- Sc4IrCoAu2 in R-3m: MACE-MPA-0 (machine-learned potential) cell volume V (hexagonal axes, Z = 3) 426.4 Å³, volume per atom 17.77 Å³
- Np2Mo3Si4 in P21/c: r2SCAN cell volume V (Z = 2) 305.8 Å³